First-principles data

compound & space group & method & remark & total spin moment per formula unit [μB] \\
\hline
LiTaOsSn & F$\bar{4}$3m, cubic & r2SCAN+rVV10 & - & 0.00 \\
CaMn$_{3}$O$_{6}$ & R3, rhombohedral & r²SCAN & other calculations of this phase find no net moment & 1.0 \\
GaPH$_{2}$Br$_{2}$ & C222$_{1}$, orthorhombic & r²SCAN & - & 0.00 \\
Lu$_{2}$CdS$_{4}$ thiospinel & - & r2SCAN+rVV10 & - & 0.00 \\
MnCo$_{3}$ & P$\bar{6}$m2, hexagonal & r²SCAN & - & 8.81 \\
W$_{2}$B & Fddd, orthorhombic & r²SCAN & - & 0.00 \\
Sm$_{2}$O$_{2}$Te & I4/mmm, tetragonal & r²SCAN & 4f moments left out & 0.00 \\
Mn4Se5S & C2/m & r²SCAN & - & 16.0 \\
ScTa2W3Pt2 & P4/mmm & GGA-PBE & - & 0.00 \\
ZrV$_{2}$O$_{6}$ & Cm, monoclinic & r²SCAN & the magnetic order is undecided & 2.00 \\
TiVPtS$_{6}$ & Cm, monoclinic & rev-vdW-DF2 & another spin order may be lower & 0.99 \\
OsTlCl6 & R-3m & r2SCAN+rVV10 & - & 0.00 \\
Gd$_{3}$(BO$_{3}$)S$_{3}$ & P$\bar{1}$, triclinic & r²SCAN & - & 0.00 \\
As$_{2}$TeSe$_{2}$ & P2$_{1}$/c, monoclinic & r²SCAN & - & 0.00 \\
TlIn4 & I4/m & r2SCAN+rVV10 & - & 0.00 \\
HgZn$_{3}$Se$_{4}$ & Pmn2$_{1}$, orthorhombic & r²SCAN & - & 0.00 \\
Li$_{4}$CaAl$_{2}$ & I4/mmm, tetragonal & r²SCAN & - & 0.00 \\
TaWCo$_{6}$ & Pmm2, orthorhombic & HSE & another spin order may be lower & 6.70 \\
CaMn$_{4}$Al$_{8}$ & I4/mmm, tetragonal & r²SCAN & - & 0.00 \\
Sr3SiO & Imma & r²SCAN & - & 0.00 \\
AlTaO4 & I41md & HSE & - & 0.00 \\
Mn$_{3}$AsC & Pm$\bar{3}$m, cubic & GGA-PBEsol & not the ground state & 3.07 \\
Mg$_{14}$MnZn & Amm2, orthorhombic & r²SCAN & - & 4.05 \\
CuSbF$_{5}$ & C2/c, monoclinic & r2SCAN+U+rVV10 & - & 0.00 \\